| formula | symmetry | case | method | remark | result | measured |
|---|---|---|---|---|---|---|
| tetragonal rhodium gallium arsenide Rh5GaAs | P4/mmm | - | PET-OMat-S (machine-learned potential) | - | bulk modulus K 195 GPa | - |
| monoclinic Cl2F2KMn | C2/m | neutral point defect Va_F, 24 atoms per supercell, pure elements as reference | r²SCAN+rVV10 | not the ground state; doubtful: it includes the strain energy of another functional's geometry | defect formation energy 3.43 eV | - |
| orthorhombic yttrium niobium oxide Y3NbO7 | Pnma | - | MACE-MPA-0+D3(BJ) (machine-learned potential) | - | Voigt–Reuss–Hill shear modulus 69.59 GPa; Young's modulus (Voigt–Reuss–Hill average) 177.8 GPa; Voigt-Reuss-Hill Poisson ratio ν_VRH 0.277; longitudinal sound velocity vl (polycrystalline) 6.526 km/s; vt (polycrystal) 3.622 km/s; elastic Debye temperature θD 505.4 K | Y3NbO7 (Fm-3m): Young's modulus 236 GPa |
| orthorhombic ordered Hg0.25Zn0.75Te | Pmn2_1 | - | r2SCAN | - | formation energy per atom -0.47 eV/atom | - |
| La3Ni2PtZn3 | P-62m | - | r2SCAN | - | minimum Pt–Zn interatomic distance 2.63 Å; minimum Ni–Zn interatomic distance 2.86 Å; minimum La–Ni interatomic distance 2.96 Å | - |
| CePd5As | P4/mmm | - | r2SCAN | - | calculated energy gap 0.00 eV | - |
| monoclinic CuNaSSe2Zr | C2/m | - | r2SCAN | - | minimum Cu–S interatomic distance 2.27 Å; minimum Cu–Se interatomic distance 2.39 Å; minimum Zr–S interatomic distance 2.60 Å; minimum Zr–Se interatomic distance 2.70 Å; minimum Na–S interatomic distance 3.01 Å | - |
| SrCa2H6 | Immm | - | HSE06 | - | calculated minimum vertical gap between the valence and conduction bands 2.15 eV; calculated band-gap energy (incl. SOC) 1.32 eV | - |
| rhombohedral ordered Ga0.5Al0.5F3(11-20) surface | R-3 | terminated by half a layer of F, with half a layer of F and F beneath | r2SCAN | - | vertical relaxation of surface fluorine (negative towards the centre of the slab) -0.22 Å | - |
| trigonal Ca3S2Te | P-3m1 | p-type conduction | HSE06 with spin–orbit coupling | - | Seebeck coefficient α for a doping density of 1e+18/cm³ at 600 K 527 μV/K; Seebeck coefficient α for a doping density of 1e+19/cm³ at 600 K 330 μV/K; Seebeck coefficient α for a doping density of 1e+20/cm³ at 600 K 144 μV/K; Seebeck coefficient α for a doping density of 1e+21/cm³ at 600 K 40 μV/K | - |
| hexagonal scandium niobium oxide ScNb3O6 | P6_322 | - | HSE06 | - | calculated minimum vertical gap between the valence and conduction bands 1.91 eV; calculated band-gap energy (incl. SOC) 1.86 eV | - |
| orthorhombic intermetallic YRhGa | Pnma | - | r2SCAN | - | electron-phonon interaction constant λel-ph 0.58; relative contribution of the three lowest phonon branches to λ 29 %; superconducting transition temperature 1.6 K; anisotropic superconducting transition temperature 1.7 K; critical temperature Tc estimated with McMillan's equation 1.8 K; Allen–Dynes Tc 1.9 K | - |
| rhombohedral intermetallic Sc4Pt3Ag | R-3m | - | r2SCAN | - | calculated density 9.98 g/cc; energy above the lowest-energy combination of other phases 5 meV/atom; cohesion energy 5.57 eV/atom; DOS at EF 0.60 per eV per atom | - |
| cubic intermetallic MgHfNi4 | F-43m | - | r2SCAN | - | bulk modulus K 172 GPa | - |
| Ag2SiO3 | P212121 | neutral O vacancy, O-rich | r²SCAN+rVV10 | - | defect formation energy 3.59 eV | - |
| Ti4Ru5Zn | P4/mmm | - | r2SCAN | - | electron-phonon interaction constant λel-ph 0.29; relative contribution of the three lowest phonon branches to λ 25 %; superconducting transition temperature 0.00 K; anisotropic superconducting transition temperature 0.13 K; Sommerfeld constant γ including the electron-phonon factor (1 + λ) 13 mJ/(K² mol of formula units); N(EF) for both spins 0.43 per eV per atom | - |